We ran PBEsol+DMFT on NbN in I41md (+2.4% equibiaxial strain in (001)) and found that its largest lasting moment of a d shell in the paramagnet is 0.000 μB and its largest instantaneous moment of a d shell is 1.576 μB.

When TaMo10 in C2/m is calculated with PBEsol+DMFT, the largest lasting moment of a d shell in the paramagnet is 0.069 μB, the largest instantaneous moment of a d shell is 1.753 μB and the mass enhancement of the quasiparticles is 1.093.

When ScRhZn4 in F-43m is calculated with PBEsol+DMFT, the largest lasting moment of a d shell in the paramagnet is 0.000 μB and the largest instantaneous moment of a d shell is 1.110 μB.

We ran PBEsol+DMFT on Sc2MnNi3 in Cmmm (+0.8% uniaxial strain along [001]) and found that its largest lasting moment of a d shell in the paramagnet is 3.407 μB and its largest instantaneous moment of a d shell is 3.576 μB.

We ran PBEsol+DMFT on MnTi6Sb2 in P-62m and found that its largest lasting moment of a d shell in the paramagnet is 0.340 μB, its largest instantaneous moment of a d shell is 1.979 μB and its mass enhancement of the quasiparticles is 1.269.

We ran PBEsol+DMFT on IrMn3Hf2 in R-3m (-2% equibiaxial strain in (11-20)) (remark: not the ground state) and found that its largest lasting moment of a d shell in the paramagnet is 1.893 μB, its largest instantaneous moment of a d shell is 2.685 μB and its mass enhancement of the quasiparticles is 3.676.

When a (100) slab of Co3Ta in I4/mmm (slab thickness = 5.4 Å) is calculated with PBEsol+DMFT, the largest lasting moment of a d shell in the paramagnet is 1.039 μB, the largest instantaneous moment of a d shell is 1.675 μB and the mass enhancement of the quasiparticles is 2.203.

We ran PBEsol+DMFT on CoHoC in P42/mmc (at p = 2.5 GPa) and found that its largest lasting moment of a d shell in the paramagnet is 0.574 μB, its largest instantaneous moment of a d shell is 1.519 μB and its mass enhancement of the quasiparticles is 2.072.

We ran PBEsol+DMFT on Fe4Au2Pt in Cmmm and found that its largest lasting moment of a d shell in the paramagnet is 2.301 μB and its largest instantaneous moment of a d shell is 2.620 μB.

When SrYRu2Ge2 in P4mm (on the lattice of SrCaRu2Ge2) is calculated with PBEsol+DMFT, the largest lasting moment of a d shell in the paramagnet is 0.065 μB, the largest instantaneous moment of a d shell is 1.448 μB and the mass enhancement of the quasiparticles is 1.060.

When substitutional Ga on the In site (8-fold site) in In3Fe2Sr in Cmcm (1/12 substitution) is calculated with PBEsol+DMFT (remark: not the ground state), the largest lasting moment of a d shell in the paramagnet is 2.267 μB and the largest instantaneous moment of a d shell is 2.562 μB.

When RuFeV2 in P4/mmm (1/1 superlattice) is calculated with PBEsol+DMFT, the largest lasting moment of a d shell in the paramagnet is 1.135 μB, the largest instantaneous moment of a d shell is 1.990 μB and the mass enhancement of the quasiparticles is 2.083.

When Zn3NiY2 in Pmm2 is calculated with PBEsol+DMFT, the largest lasting moment of a d shell in the paramagnet is 0.050 μB, the largest instantaneous moment of a d shell is 0.985 μB and the mass enhancement of the quasiparticles is 1.049.

When ZnPt2TiLa in I-4m2 is calculated with PBEsol+DMFT, the largest lasting moment of a d shell in the paramagnet is 0.326 μB, the largest instantaneous moment of a d shell is 1.643 μB and the mass enhancement of the quasiparticles is 1.157.

We ran PBEsol+DMFT on a (010) slab of Cu3Ni2Pt in Cm (slab thickness = 5.2 Å) and found that its largest lasting moment of a d shell in the paramagnet is 0.762 μB, its largest instantaneous moment of a d shell is 1.041 μB and its mass enhancement of the quasiparticles is 2.615.

We ran PBEsol+DMFT on C6H12N2PdS4 in P-1 and found that its largest lasting moment of a d shell in the paramagnet is 0.011 μB and its largest instantaneous moment of a d shell is 0.798 μB.